Q: What does DFT-r2SCAN give for FeAg2Se2O6 (space group #166) (remark: not the ground state)?
A: The unit cell volume (hexagonal axes) is 440.8 Å³ and the number of formula units Z is 3.

Q: What does rev-vdW-DF2 give for Sn4SiGe5 (space group #160)?
A: The unit cell volume (hexagonal axes) is 843.2 Å³ and the number of formula units Z is 3.